{"formula": "orthorhombic Ni3B(001) on top of rhombohedral NaHoS2(0001)", "xc": "r²SCAN+rVV10 with HSE06 band edges", "remark": "this method failed a lab check: a barrier's change between two metals on one substrate; 4f levels left out", "barrier height Φ_Bn [eV]": 0.55, "barrier height Φ_Bp [eV]": 2.56}